LaAcBiN in P4/nmm by r2SCAN+rVV10 => first-neighbor distance r(Ac–N) 2.40 Å, first-neighbor distance r(La–N) 2.56 Å, first-neighbor distance r(Ac–Bi) 3.46 Å
C10H12BN3O2 in Pc, #7 by r2SCAN+rVV10 => first-neighbor distance r(B–O) 1.45 Å
MnP2O7 in P-1, #2 by r2SCAN+U => first-neighbor distance r(P–O) 1.51 Å, first-neighbor distance r(Mn–O) 1.87 Å
TlBiF6 in P-31c, #163 by r²SCAN => first-neighbor distance r(Tl–F) 2.17 Å, first-neighbor distance r(Bi–F) 2.26 Å
Cs2SnVCl6 in Fm-3m, #225 by r2SCAN+U+rVV10 => first-neighbor distance r(V–Cl) 2.49 Å, first-neighbor distance r(Sn–Cl) 2.77 Å, first-neighbor distance r(Cs–Cl) 3.73 Å
La8Ge3SbTe4 in R-3m, #166 by r2SCAN+rVV10 => first-neighbor distance r(La–Ge) 3.09 Å, first-neighbor distance r(La–Sb) 3.18 Å, first-neighbor distance r(La–Te) 3.24 Å
C13H9ClN4OS in P-1, #2 by r2SCAN+rVV10 => first-neighbor distance r(C–H) 1.08 Å, first-neighbor distance r(C–N) 1.30 Å, first-neighbor distance r(C–O) 1.36 Å, nearest-neighbour C–C distance 1.38 Å, first-neighbor distance r(C–S) 1.72 Å, first-neighbor distance r(C–Cl) 1.75 Å
K3Ag3MgBr8 in R-3m, #166 by r2SCAN+rVV10 => first-neighbor distance r(Mg–Br) 2.72 Å, first-neighbor distance r(Ag–Br) 2.87 Å, first-neighbor distance r(K–Br) 3.20 Å
CaCoSi2O6 in C2/c, #15 by r2SCAN+U => first-neighbor distance r(Si–O) 1.59 Å, first-neighbor distance r(Co–O) 2.07 Å, first-neighbor distance r(Ca–O) 2.33 Å
PdCu4 in I4/m by r²SCAN => nearest-neighbour Cu–Cu distance 2.52 Å, first-neighbor distance r(Pd–Cu) 2.59 Å
CsRbLiI3 in Cmcm, #63 by r2SCAN+rVV10 => first-neighbor distance r(Li–I) 2.74 Å, first-neighbor distance r(Rb–I) 3.73 Å, first-neighbor distance r(Cs–I) 3.81 Å
yellow-phase RbPbI3 by r2SCAN+rVV10 => first-neighbor distance r(Pb–I) 3.08 Å, first-neighbor distance r(Rb–I) 3.78 Å